First-principles data

Ga$_{4}$Ba in I4/mmm
functional: r2SCAN meta-GGA
mean Bader basin volume (Ba): 26.0 Å³
mean Bader basin volume (Ga): 21.4 Å³

Ru$_{2}$Sc$_{3}$Si$_{4}$ in C2/m
functional: r2SCAN meta-GGA
mean Bader basin volume (Sc): 11.0 Å³
mean Bader basin volume (Ru): 21.3 Å³
mean Bader basin volume (Si): 18.2 Å³

YCrFe11 in Imm2
functional: r2SCAN meta-GGA
mean Bader basin volume (Y): 14.2 Å³
mean Bader basin volume (Cr): 12.3 Å³
mean Bader basin volume (Fe): 13.3 Å³

silver iodide in P6$_{3}$mc
functional: r2SCAN+rVV10
mean Bader basin volume (Ag): 21.6 Å³
mean Bader basin volume (I): 41.8 Å³

PuCrO$_{3}$ in Pnma
functional: r2SCAN+U
mean Bader basin volume (Cr): 7.3 Å³
mean Bader basin volume (Pu): 16.9 Å³
mean Bader basin volume (O): 11.1 Å³

monoclinic LaCrO₅H in P2₁/c
functional: r2SCAN meta-GGA
mean Bader basin volume (La): 17.8 Å³
mean Bader basin volume (Cr): 7.1 Å³
mean Bader basin volume (O): 15.4 Å³
mean Bader basin volume (H): 3.0 Å³

MoTl$_{2}$O$_{2}$F$_{4}$ in Ama2
functional: r2SCAN meta-GGA
mean Bader basin volume (Tl): 27.6 Å³
mean Bader basin volume (Mo): 8.7 Å³
mean Bader basin volume (O): 15.7 Å³
mean Bader basin volume (F): 14.0 Å³

Ta2CSe2 in P-3m1
functional: r2SCAN+rVV10
mean Bader basin volume (Ta): 11.9 Å³
mean Bader basin volume (C): 12.0 Å³
mean Bader basin volume (Se): 25.2 Å³

AlFe$_{4}$Ti in F$\bar{4}$3m
functional: r2SCAN meta-GGA
mean Bader basin volume (Ti): 10.4 Å³
mean Bader basin volume (Fe): 13.9 Å³
mean Bader basin volume (Al): 10.5 Å³

NH$_{4}$YbP$_{2}$O$_{7}$ in P2$_{1}$/c
functional: r2SCAN meta-GGA
mean Bader basin volume (N): 15.8 Å³
mean Bader basin volume (H): 2.7 Å³
mean Bader basin volume (Yb): 12.4 Å³
mean Bader basin volume (P): 2.8 Å³
mean Bader basin volume (O): 17.0 Å³

MnNiNaTe$_{3}$ in P2$_{1}$/m
functional: r2SCAN meta-GGA
mean Bader basin volume (Na): 10.4 Å³
mean Bader basin volume (Ni): 14.4 Å³
mean Bader basin volume (Mn): 12.7 Å³
mean Bader basin volume (Te): 39.5 Å³

TiTl$_{2}$Si$_{3}$O$_{9}$ in P6$_{3}$/m
functional: r2SCAN meta-GGA
mean Bader basin volume (Tl): 27.2 Å³
mean Bader basin volume (Ti): 6.8 Å³
mean Bader basin volume (Si): 2.8 Å³
mean Bader basin volume (O): 14.9 Å³

Au$_{2}$Pt$_{2}$Mg$_{7}$ in Imm2
functional: r2SCAN meta-GGA
mean Bader basin volume (Mg): 6.3 Å³
mean Bader basin volume (Pt): 41.9 Å³
mean Bader basin volume (Au): 35.8 Å³

Zn$_{15}$Cr in P$\bar{6}$m2
functional: r2SCAN meta-GGA
mean Bader basin volume (Cr): 12.8 Å³
mean Bader basin volume (Zn): 14.2 Å³

Pt$_{8}$YCa$_{3}$ in R3m
functional: r2SCAN meta-GGA
mean Bader basin volume (Ca): 12.7 Å³
mean Bader basin volume (Y): 14.9 Å³
mean Bader basin volume (Pt): 21.4 Å³

LaNi3Cu2 in P6/mmm
functional: r2SCAN meta-GGA
mean Bader basin volume (La): 19.8 Å³
mean Bader basin volume (Ni): 13.8 Å³
mean Bader basin volume (Cu): 12.7 Å³

Pt$_{9}$Ca$_{2}$Ba in R$\bar{3}$m
functional: r2SCAN meta-GGA
mean Bader basin volume (Ba): 21.7 Å³
mean Bader basin volume (Ca): 12.8 Å³
mean Bader basin volume (Pt): 20.0 Å³

FeYC$_{2}$ in Amm2
functional: r2SCAN meta-GGA
mean Bader basin volume (Y): 13.8 Å³
mean Bader basin volume (Fe): 12.7 Å³
mean Bader basin volume (C): 11.6 Å³

AlK$_{2}$CsF$_{6}$ in P2$_{1}$/c
functional: r2SCAN meta-GGA
mean Bader basin volume (Cs): 35.1 Å³
mean Bader basin volume (K): 19.4 Å³
mean Bader basin volume (Al): 3.0 Å³
mean Bader basin volume (F): 15.8 Å³

Al$_{2}$In$_{2}$Sr in I4/mmm
functional: r2SCAN meta-GGA
mean Bader basin volume (Sr): 21.2 Å³
mean Bader basin volume (In): 30.9 Å³
mean Bader basin volume (Al): 22.1 Å³

Ni$_{7}$Ba$_{2}$F$_{18}$ in P$\bar{1}$
functional: r2SCAN+U
mean Bader basin volume (Ba): 22.9 Å³
mean Bader basin volume (Ni): 8.7 Å³
mean Bader basin volume (F): 12.5 Å³

Zn$_{5}$Cu$_{2}$Y in Immm
functional: r2SCAN meta-GGA
mean Bader basin volume (Y): 16.4 Å³
mean Bader basin volume (Cu): 15.9 Å³
mean Bader basin volume (Zn): 15.7 Å³

In$_{4}$IrMg in Pmma
functional: r2SCAN meta-GGA
mean Bader basin volume (Mg): 9.2 Å³
mean Bader basin volume (Ir): 26.0 Å³
mean Bader basin volume (In): 24.6 Å³

Ni$_{2}$ZrSc in Amm2
functional: r2SCAN meta-GGA
mean Bader basin volume (Sc): 11.1 Å³
mean Bader basin volume (Zr): 15.3 Å³
mean Bader basin volume (Ni): 19.6 Å³

AuSb$_{4}$ in P2$_{1}$/c
functional: r2SCAN+rVV10
mean Bader basin volume (Au): 24.8 Å³
mean Bader basin volume (Sb): 29.2 Å³

PuZn3P3 in Cmcm
functional: r2SCAN meta-GGA
mean Bader basin volume (Pu): 20.2 Å³
mean Bader basin volume (Zn): 14.4 Å³
mean Bader basin volume (P): 24.4 Å³

C$_{9}$H$_{10}$O$_{4}$ in P1
functional: r2SCAN+rVV10
mean Bader basin volume (C): 9.1 Å³
mean Bader basin volume (H): 5.3 Å³
mean Bader basin volume (O): 15.5 Å³

Na$_{2}$C$_{3}$O$_{2}$ in C2/c
functional: r2SCAN meta-GGA
mean Bader basin volume (Na): 9.0 Å³
mean Bader basin volume (C): 13.7 Å³
mean Bader basin volume (O): 17.1 Å³

IrMn$_{2}$V in Fm$\bar{3}$m
functional: r2SCAN meta-GGA
mean Bader basin volume (V): 11.0 Å³
mean Bader basin volume (Mn): 11.3 Å³
mean Bader basin volume (Ir): 21.5 Å³

TlV$_{3}$O$_{12}$Se$_{2}$ in P6$_{3}$
functional: r2SCAN meta-GGA
mean Bader basin volume (Tl): 31.6 Å³
mean Bader basin volume (V): 6.5 Å³
mean Bader basin volume (Se): 15.9 Å³
mean Bader basin volume (O): 14.2 Å³

Zn$_{3}$CaGe$_{2}$ in C2/m
functional: r2SCAN meta-GGA
mean Bader basin volume (Ca): 14.6 Å³
mean Bader basin volume (Zn): 15.6 Å³
mean Bader basin volume (Ge): 25.2 Å³

Ga$_{3}$Zn$_{4}$AuCa$_{2}$ in P$\bar{4}$m2
functional: r2SCAN meta-GGA
mean Bader basin volume (Ca): 14.4 Å³
mean Bader basin volume (Au): 25.8 Å³
mean Bader basin volume (Zn): 18.0 Å³
mean Bader basin volume (Ga): 21.2 Å³